Computed values

Compound	Space group	Method	Result
MgMoF8 (magnesium molybdenum fluoride)	P-42_1m	r²SCAN+rVV10	unit-cell volume 1006 Å³; number of formula units Z 8
Rb2MnS3 (rubidium manganese sulfide)	Cmce	r²SCAN+rVV10	unit-cell volume 1407 Å³; number of atoms in the cell 48; volume per atom 29.31 Å³
Hf5B6	Cmmm	r2SCAN meta-GGA	unit-cell volume (22 atoms) 265.8 Å³
As2Ba3Cr2O5Sc2	I4/mmm	PET-OMat-S (machine-learned potential)	unit-cell volume 506.9 Å³; number of atoms in the cell 28
Na3BaLuSe4	P-43m	PET-MAD-S 1.6 (machine-learned potential)	unit-cell volume (9 atoms) 296.8 Å³
LiPt2	Fd-3m	DFT (PBE)	unit-cell volume (Z = 8) 411.1 Å³; volume per atom 17.13 Å³
Cl4Lu3S2Sc	P3m1	r²SCAN+rVV10	unit-cell volume (Z = 1) 217.7 Å³; volume per atom 21.77 Å³
Mg2Zn5Ga4	Immm	r2SCAN meta-GGA	unit-cell volume (22 atoms) 386.3 Å³; volume per atom 17.56 Å³
ZnHfTa2O8	P-421m	HSE06 hybrid DFT	unit-cell volume 283.2 Å³; number of formula units Z 2
Cr-Au-Ni compound CrAu2Ni	I-4m2	SevenNet-l3i5 (machine-learned potential)	unit-cell volume (8 atoms) 124.4 Å³
Nb-Ti-Mo compound NbTiMo2	Fm-3m	DFT (PBE)	unit-cell volume (16 atoms) 263.0 Å³; volume per atom 16.44 Å³
MnV4W	F-43m	r2SCAN meta-GGA	unit-cell volume (24 atoms) 333.6 Å³
Al2As6BGa3	P3m1	DFT-LDA	unit-cell volume (12 atoms) 250.4 Å³
TlFeO2 (thallium iron oxide)	R32	HSE06 hybrid DFT	unit-cell volume (hexagonal axes) 391.4 Å³; number of formula units Z 6; volume per atom 16.31 Å³
rock-salt HfN	Fm-3m	r2SCAN meta-GGA	unit-cell volume 92.67 Å³; number of formula units Z 4
A15 IrV3	-	PET-MAD-S 1.6 (machine-learned potential)	unit-cell volume 107.4 Å³; number of atoms in the cell 8
Ca2FGeNaO4	P1	HSE06 hybrid DFT	unit-cell volume (36 atoms) 506.5 Å³
NbO10Sb2Ta	Pm	SevenNet-l3i5 (machine-learned potential)	unit-cell volume 199.2 Å³; number of formula units Z 1; volume per atom 14.23 Å³
YCu3S3 (yttrium copper sulfide)	R-3	DFT (PBE)	unit-cell volume (hexagonal axes) 745.1 Å³; number of atoms in the cell 42
PbRuO3 (lead ruthenium oxide)	R3m	PET-OMat-S (machine-learned potential)	unit-cell volume (hexagonal axes) 192.3 Å³; number of atoms in the cell 15
MoSe2Te2W	P-6m2	PBE+rVV10L	unit-cell volume 138.3 Å³; number of formula units Z 1
CO2	P6_222	DFT-LDA	unit-cell volume (Z = 3) 71.33 Å³
Cu2Sb-type MnAlGe	P4/nmm	r2SCAN meta-GGA	unit-cell volume (Z = 2) 89.04 Å³
Ge2Mn5Si	Cmcm	r2SCAN meta-GGA	unit-cell volume 431.4 Å³; number of atoms in the cell 32
Sn6PbSi3	R3m	HSE12	unit-cell volume (hexagonal axes, 30 atoms) 916.7 Å³
Ag2Ge4O9	Pca2_1	SevenNet-0 (machine-learned potential)	unit-cell volume 775.8 Å³; number of atoms in the cell 60
Co-Ni-Ag-Cu compound Co6NiAgCu4	Cm	EAM (force field)	unit-cell volume (24 atoms) 286.7 Å³
AgNa2ORbS	Pmn2_1	r2SCAN meta-GGA	unit-cell volume 289.1 Å³; number of atoms in the cell 12
ZrSnO4 (zirconium tin oxide)	I4_1/a	MACE-MPA-0 (machine-learned potential)	unit-cell volume (Z = 4) 286.5 Å³
Ta-Nb-Mo compound TaNbMo2	P4/mmm	r²SCAN+SOC	unit-cell volume 66.56 Å³; number of formula units Z 1
Zr4C5 (zirconium carbide)	I4/m	DFT (PBEsol)	unit-cell volume (18 atoms) 252.6 Å³; volume per atom 14.04 Å³
Bi2O5S	P1	r2SCAN meta-GGA	unit-cell volume (8 atoms) 116.2 Å³